At the r²SCAN with HSE06 band edges level, a Ge-on-Se antisite in Ga2GeSe (I-42d, #122) (under the most favorable growth conditions for the defect) (remark: further charges may be stable) shows a formation energy in the 0 charge state with the Fermi level at the valence band maximum of 1.25 eV, a formation energy in the -1 charge state with the Fermi level at the valence band maximum of 1.53 eV and a formation energy in the -2 charge state with the Fermi level at the valence band maximum of 2.08 eV.
At the r²SCAN+rVV10 with HSE06 band edges level, a La-on-Ba substitution in Ba2BiInS5 (Cmc21, #36) (4a position (0, 0.13, 0.37), optimal growth conditions for forming this defect) shows a formation energy in the +1 charge state with the Fermi level at the valence band maximum of -1.18 eV, a formation energy in the 0 charge state with the Fermi level at the valence band maximum of 1.08 eV and a formation energy in the -1 charge state with the Fermi level at the valence band maximum of 3.50 eV.
According to r²SCAN with HSE06 band edges, Mg on Zn's site in ZnSeO3 (Pnma) (in the growth that favours it most) has a formation energy in the 0 charge state with the Fermi level at the valence band maximum of 0.11 eV.
At the r²SCAN with HSE06 band edges level, a Cl-on-O substitution in La2AgP2O (C2/m, #12) (under the most favorable growth conditions for the defect) (remark: further charges may be stable) shows a formation energy in the 0 charge state with the Fermi level at the valence band maximum of 2.16 eV.
At the r²SCAN with HSE06 band edges level, a missing S atom in Cu3SbS4 (Pmn21, #31) (2a position (0, 0.18, 0.64), optimal growth conditions for forming this defect) (remark: further charges may be stable) shows a formation energy in the 0 charge state with the Fermi level at the valence band maximum of 0.73 eV.
At the r²SCAN with HSE06 band edges level, a native Dy interstitial in Dy2OS2 (Pnma, #62) (under the most favorable growth conditions for the defect) shows a formation energy in the +3 charge state with the Fermi level at the valence band maximum of -2.77 eV, a formation energy in the +2 charge state with the Fermi level at the valence band maximum of -0.66 eV, a formation energy in the +1 charge state with the Fermi level at the valence band maximum of 2.03 eV, a formation energy in the 0 charge state with the Fermi level at the valence band maximum of 5.03 eV and a formation energy in the -1 charge state with the Fermi level at the valence band maximum of 8.40 eV.
According to r²SCAN with HSE06 band edges, a N-on-O substitution in Na3Ag3W2O6F6 (R-3, #148) (at the chemical potentials of the host's decomposition phases) has a formation energy in the 0 charge state with the Fermi level at the valence band maximum of 4.24 eV and a formation energy in the -1 charge state with the Fermi level at the valence band maximum of 5.74 eV.
At the r²SCAN with HSE06 band edges level, an In-on-Zn substitution in AgZnAlF6 (P-31c, #163) (under the most favorable growth conditions for the defect) (remark: further charges may be stable) shows a formation energy in the 0 charge state with the Fermi level at the valence band maximum of 2.58 eV and a formation energy in the -1 charge state with the Fermi level at the valence band maximum of 5.67 eV.
According to r²SCAN with HSE06 band edges, a B-on-Al substitution in C54 RuAl2 (under the most favorable growth conditions for the defect) has a formation energy in the 0 charge state with the Fermi level at the valence band maximum of 1.43 eV.
At the r²SCAN with HSE06 band edges level, a missing Ge atom in Cu2CdGeTeS3 (Cm, #8) (under the most favorable growth conditions for the defect) shows a formation energy in the +2 charge state with the Fermi level at the valence band maximum of 1.85 eV, a formation energy in the +1 charge state with the Fermi level at the valence band maximum of 2.40 eV, a formation energy in the -1 charge state with the Fermi level at the valence band maximum of 3.95 eV and a formation energy in the -2 charge state with the Fermi level at the valence band maximum of 4.50 eV.
At the r²SCAN with HSE06 band edges level, a native O interstitial in Na14Cd2O9 (P-3, #147) (under the most favorable growth conditions for the defect) shows a formation energy in the 0 charge state with the Fermi level at the valence band maximum of 0.81 eV, a formation energy in the -1 charge state with the Fermi level at the valence band maximum of 3.56 eV and a formation energy in the -2 charge state with the Fermi level at the valence band maximum of 6.49 eV.
At the r²SCAN+rVV10 with HSE06 band edges level, a Sr-on-K substitution in cubic potassium cesium antimonide (under the most favorable growth conditions for the defect) (remark: further charges may be stable) shows a formation energy in the +1 charge state with the Fermi level at the valence band maximum of -0.76 eV and a formation energy in the 0 charge state with the Fermi level at the valence band maximum of 1.00 eV.
According to r²SCAN with HSE06 band edges, Si on Ga's site in Zn2GaPN4 (I-4) (in equilibrium with the phases into which the crystal would decompose) has a formation energy in the +1 charge state with the Fermi level at the valence band maximum of -1.69 eV and a formation energy in the 0 charge state with the Fermi level at the valence band maximum of 2.15 eV.
At the r²SCAN+rVV10 with HSE06 band edges level, a Ba-on-Cs substitution in elpasolite Cs2NaErCl6 (under the most favorable growth conditions for the defect) (remark: further charges may be stable) shows a formation energy in the +1 charge state with the Fermi level at the valence band maximum of -4.26 eV, a formation energy in the 0 charge state with the Fermi level at the valence band maximum of 1.13 eV and a formation energy in the -1 charge state with the Fermi level at the valence band maximum of 8.44 eV.
According to r²SCAN+rVV10 with HSE06 band edges, a La-on-Sr substitution in SrBiS2F (P4/nmm, #129) (under the most favorable growth conditions for the defect) (remark: further charges may be stable; By its imaginary polar vibration the perfect crystal would distort at 0 K, and these numbers are for the undistorted form; Its formation energy is below zero at every Fermi level, so either the crystal takes up this defect in bulk, or a competing phase that would limit it isn't listed) has a formation energy in the +1 charge state with the Fermi level at the valence band maximum of -1.57 eV and a formation energy in the 0 charge state with the Fermi level at the valence band maximum of -0.34 eV.
At the r²SCAN with HSE06 band edges level, a missing Ge atom in Ge7Si9 (Pm, #6) (1a position (0.63, 0, 0.63), optimal growth conditions for forming this defect) shows a formation energy in the 0 charge state with the Fermi level at the valence band maximum of 3.69 eV, a formation energy in the -1 charge state with the Fermi level at the valence band maximum of 3.80 eV, a formation energy in the -2 charge state with the Fermi level at the valence band maximum of 4.61 eV, a formation energy in the -3 charge state with the Fermi level at the valence band maximum of 5.67 eV and a formation energy in the -4 charge state with the Fermi level at the valence band maximum of 7.26 eV.